Within r²SCAN+rVV10, monoclinic Cs2Ag3Te2F in C2/m, monoclinic is found to have a total spin moment per formula unit of 0.00 μB. monoclinic Ba2RhCuGe2 in P21, monoclinic was studied in DFT (PBE), where its total spin moment per formula unit equals 0.00 μB. Within r2SCAN meta-GGA, trigonal Rb2In2V2O7 in P-31m, trigonal (remark: another spin order may be lower) is found to have a total spin moment per formula unit of 4.00 μB. Within DFT (PBEsol), monoclinic NbFe4Al5 in C2/m, monoclinic (remark: the magnetic order is undecided) is found to have a total spin moment per formula unit of 0.03 μB. tetragonal Y3BC3 in P4/mmm, tetragonal was studied in r2SCAN meta-GGA, where its total spin moment per formula unit equals 0.00 μB. Within DFT (PBE), hexagonal YMgPd in P-62m, hexagonal is found to have a total spin moment per formula unit of 0.00 μB. Within r²SCAN+U, BaTiF5 in C2/c is found to have a total spin moment per formula unit of 0.00 μB. Within r²SCAN+rVV10, orthorhombic chlorine cyanide (CNCl) in Pmmn, orthorhombic is found to have a total spin moment per formula unit of 0.00 μB. Within r2SCAN meta-GGA, cubic CsMgVO4 in F-43m, cubic is found to have a total spin moment per formula unit of 0.00 μB. monoclinic CaMnBr4Cl2 in C2, monoclinic was studied in DD-r²SCANH (remark: another spin order may be lower), where its total spin moment per formula unit equals 3.00 μB. trigonal V3CrSe8 in P-3m1, trigonal was studied in DFT-LDA (remark: another spin order may be lower), where its total spin moment per formula unit equals 1.43 μB. Within r2SCAN meta-GGA, Li4CoH5 in I4/m is found to have a total spin moment per formula unit of 0.00 μB. Within r2SCAN meta-GGA, rhombohedral PFeNi2O6 in R3, rhombohedral (remark: another spin order may be lower) is found to have a total spin moment per formula unit of 5.0 μB. Within r2SCAN meta-GGA, K2S2O7 in C2/c is found to have a total spin moment per formula unit of 0.00 μB. V2Cu3Pd3 in C222 was studied in mBEEF (remark: not the ground state), where its total spin moment per formula unit equals 4.41 μB. Within r²SCAN+rVV10, Bi4InSe7 in P3m1 is found to have a total spin moment per formula unit of 0.00 μB.